DFT results

We ran PET-OMat-S (machine-learned potential) on orthorhombic Al5N2P3 (space group Imm2) (on the lattice of Al5N2As3) and found that its lowest zone-center optical phonon frequency (negative if imaginary) is 124.5 cm-1.